Sb2S2Se [Immm] / PET-OMat-S (machine-learned potential) / volume of the conventional unit cell (Z = 2): 283.0 Å³ / volume per atom: 28.30 Å³
Ca2ZnAs2 [I4/mmm] / PBEsol+D3 / volume of the conventional unit cell (Z = 2): 262.8 Å³ / volume per atom: 26.28 Å³
Ca5Al2Si2N8 [Pbcn] / DFT-r2SCAN / volume of the conventional unit cell (68 atoms): 875.2 Å³
D03 Fe3Ni / DFT-r2SCAN / volume of the conventional unit cell: 185.1 Å³ / number of atoms in the cell: 16 / volume per atom: 11.57 Å³
γ-TiAl [P4/mmm] / DFT-r2SCAN / volume of the conventional unit cell: 32.12 Å³ / number of formula units Z: 1
Nb2VNi [Ama2] / DFT-r2SCAN / volume of the conventional unit cell: 240.7 Å³ / number of formula units Z: 4 / volume per atom: 15.04 Å³
NbTeF2 [Immm] / r2SCAN+rVV10 / volume of the conventional unit cell: 325.1 Å³ / number of atoms in the cell: 16 / volume per atom: 20.32 Å³
Mo3Ni [Pm-3m] / EAM (force field) / volume of the conventional unit cell (4 atoms): 63.27 Å³
1T-titanium(IV) telluride [P-3m1] / PBE+D3(BJ) / volume of the conventional unit cell: 75.57 Å³ / number of formula units Z: 1
Hg2CdZnPo4 [I-42m] / r2SCAN+rVV10 / volume of the conventional unit cell: 577.0 Å³ / number of atoms in the cell: 16
CaTiO3 (calcium titanium trioxide) [R-3] / PET-OMAD-S (machine-learned potential) / volume of the conventional unit cell (hexagonal axes): 357.4 Å³ / number of atoms in the cell: 30
Zr4W4Al3Ga [Amm2] / DFT-HSE06 / volume of the conventional unit cell: 432.9 Å³ / number of formula units Z: 2
ScPdSi [P-6m2] / DFT-PBEsol / volume of the conventional unit cell (6 atoms): 96.98 Å³
Mn3(BO3)2 (manganese orthoborate) [Pnnm] / DFT-r2SCAN / volume of the conventional unit cell (22 atoms): 227.7 Å³
Cu6In [Imma] / DFT-r2SCAN / volume of the conventional unit cell: 735.8 Å³ / number of formula units Z: 8
Hf2WPd [Cmmm] / SevenNet-l3i5 (machine-learned potential) / volume of the conventional unit cell: 146.3 Å³ / number of formula units Z: 2
YTc6Si2 [I4/mmm] / r2SCAN+rVV10 / volume of the conventional unit cell (18 atoms): 281.3 Å³
BaPdPt2 [P63/mmc] / DFT-r2SCAN / volume of the conventional unit cell (24 atoms): 486.2 Å³
ZnSiAs2 [R3m] / HSE12 / volume of the conventional unit cell (hexagonal axes, Z = 3): 262.6 Å³ / volume per atom: 21.88 Å³
InSCl [P21/m] / DFT-r2SCAN / volume of the conventional unit cell (6 atoms): 156.7 Å³ / volume per atom: 26.12 Å³
gamma′-trinickel aluminide [Pm-3m] / r2SCAN+rVV10 / volume of the conventional unit cell (4 atoms): 43.48 Å³
Zn2PoO3Cl2 [P21/m] / r2SCAN+rVV10 / volume of the conventional unit cell (16 atoms): 271.4 Å³
LiSeSbS [Pm] / DFT-PBEsol / volume of the conventional unit cell: 88.19 Å³ / number of atoms in the cell: 4
Cs2RbI3Br6 [C2/m] / DFT-HSE06 / volume of the conventional unit cell (Z = 2): 1001 Å³ / volume per atom: 41.71 Å³